We ran PBEsol+DMFT on Ti2Pt3Zn2(0001) surface (space group R-3m) (6.6 Å film) and found that its electronic heat capacity coefficient γ is 14.819 mJ/(mol K²). When AlB2-type vanadium diboride is calculated with r2SCAN with the coupling to phonons, the Sommerfeld coefficient γ in r2SCAN is 3.79 mJ/(mol K²). Measurements on it find a Sommerfeld coefficient of 4.83 mJ/(mol K²).